Calculated properties

Crystal  Symmetry  Theory  Remark  Result
WRh4Al3  I4/mmm, No. 139  DFT (PBEsol)  -  conventional cell volume (16 atoms) 221.4 Å³
Mg2CoPtCu4  I4/mmm, No. 139  DFT (r2SCAN)  not the ground state  conventional cell volume 212.3 Å³; number of formula units Z 2
SiGe  P3m1, No. 156  MACE-MPA-0 (machine-learned potential)  -  conventional cell volume 261.2 Å³; number of formula units Z 6
KGeSb  P63mc  DFT (r2SCAN)  -  conventional cell volume (6 atoms) 192.8 Å³
Sr3Ta2NbO9  P-3m1, No. 164  DFT (PBEsol)  -  conventional cell volume (Z = 1) 194.8 Å³; volume per atom 12.99 Å³
TiRuGe2O8  Imm2, No. 44  DFT (PBEsol)  -  conventional cell volume (24 atoms) 243.2 Å³
ErMgPd  P-62m, No. 189  DFT (r2SCAN)  -  conventional cell volume (9 atoms) 188.7 Å³; volume per atom 20.97 Å³
YInAlN3  C2/m, No. 12  PET-OMat-S+D3(BJ) (machine-learned potential)  -  conventional cell volume 281.3 Å³; number of atoms in the cell 24
La2Ti2SiO9  C2/m  DFT (PBEsol)  -  conventional cell volume 687.6 Å³; number of atoms in the cell 56
half-Heusler lithium zinc nitride  -  DFT (PBEsol)  -  conventional cell volume (12 atoms) 114.7 Å³
Al2PAs  R3m  GFN1-xTB (tight binding)  -  conventional cell volume (hexagonal axes) 257.4 Å³; number of atoms in the cell 12; volume per atom 21.45 Å³
ZrTiO4  C2  MACE-MPA-0 (machine-learned potential)  -  conventional cell volume (12 atoms) 162.4 Å³